Calculated properties

With PET-OMat-S (machine-learned potential), we obtain for orthorhombic NbTaP2 [No. 25] a volume of the conventional unit cell of 64.27 Å³ and a number of formula units Z of 1.